Calculated properties

| crystal | space group | case | method | remark | result |
|---|---|---|---|---|---|
| S₅SnSr₂Zn | Cmc2₁ | - | r²SCAN | - | electronic permittivity 5.88; ionic permittivity 11.4; refractive index 2.42; birefringence 0.097; reflectance below the gap 0.173; electronic polarisability 31.0 Å³ per formula unit |
| AlBiGa₂Se₆ | C2/c | - | r2SCAN+rVV10 | - | energy above hull 65 meV/atom; cohesive energy 3.50 eV/atom; density 4.95 g/cm³; formation energy with spin-orbit coupling -0.612 eV/atom |
| Ga in place of Si at the interface of SiO2 on Si(111), abrupt model | - | 1.95×10¹⁴ per cm² | r²SCAN | a nearly equal site gives another shift; energies inside the insulator are largely the cost of charging the slab; an idealized interface; this method failed its lab check | energy relative to the main interface site (as an interstitial, in the interior of SiO2) 2.12 eV |
| AgBa₂Br₆Na | R3 | - | r²SCAN | - | lattice constant a 7.785 Å; lattice constant c 19.91 Å; density 4.218 g/cm³; mean distance to the nearest neighbour 2.943 Å; shortest distance from Ag to its first shell of neighbours 2.856 Å; longest distance from Ag to its first shell of neighbours 2.951 Å |